Crystal, Space group, Theory, Remark, Result
Y2PdSi3, "P6/mmm, No. 191", DFT-r2SCAN, -, states at the Fermi level 0.35 per eV per atom
Mg2TiS4, "Cmmm, No. 65", the RPA on the rivals' mixture (on r2SCAN's orbitals), -, energy above the rivals' mixture by the RPA 27 meV per atom
Ni5Zn, Cmmm, DFT-r2SCAN, -, mean Bader basin volume (Ni) 10.9 Å³; mean Bader basin volume (Zn) 10.4 Å³
C20H15BrN2OS, P-1, r2SCAN+rVV10, -, field gradient Vzz (O) -15.6 ×10²¹ V/m²; field gradient's asymmetry (O) 0.08; quadrupole coupling size (O) 9.65 MHz; highest NQR line (O) 2.89 MHz; field gradient Vzz (S) 19.2 ×10²¹ V/m²; field gradient's asymmetry (S) 0.96
WCo3, "P-6m2, No. 187", DFT-r2SCAN, -, field gradient Vzz (W) 11.5 ×10²¹ V/m²; field gradient's asymmetry (W) 0.00
Li2Pb3NpSe6, "C2/m, No. 12", r2SCAN+rVV10 shifted to the HSE06 gap, -, refractive index at 589 nm (at 9° from a) 3.28; refractive index at 589 nm (at 21° from b) 3.41; refractive index at 589 nm (at 29° from c) 3.53
amorphous As36S33Se31, -, r2SCAN with HSE06's shift, a learned potential made the glass, refractive index at 1550 nm 2.633
Cu3VS4 (311) surface, "P-43m, No. 215", DFT-r2SCAN, may be polar, surface energy 0.69 J/m²
K3GaTe3, "P21/c, No. 14", r2SCAN+rVV10, -, electron density of states mass 0.99 m_e; effective density of conduction states at 300 K 2.5e+19 per cm³; distance to the next conduction band 0.38 eV; hole mass 2.3 m_e; hole density of states mass 3.6 m_e; effective density of valence states at 300 K 1.7e+20 per cm³
RbNbO3, P4mm, "PBEsol, with the gap widened to HSE06's", -, electronic permittivity with the gap widened to HSE06's 3.7; static permittivity with the gap widened to HSE06's 31.0
Ti10BSb6, P-31m, DFT-r2SCAN, -, calculated band gap 0.00 eV
Sr2ScRuO6, "P-1, No. 2", DFT-r2SCAN, -, formation energy -2.77 eV per atom
Sc2CdN, "Cmcm, No. 63", DFT-r2SCAN, the magnetic order is undecided, largest atomic moment 0.04 μB; magnetisation 0.02 T; size of the spin polarisation at Fermi level 15 %; lead of parallel spins over the best other order 0.0 meV per magnetic atom
BSF, "P3c1, No. 158", DFT-HSE06, -, calculated least direct gap 5.40 eV
HfAsH, "P-6m2, No. 187", QSGW, -, calculated band gap 0.42 eV
TiN (100) on top of Sr3SiO5 (101), -, r2SCAN+rVV10, -, shortest distance across 1.82 Å; interface dipole 1.06 eV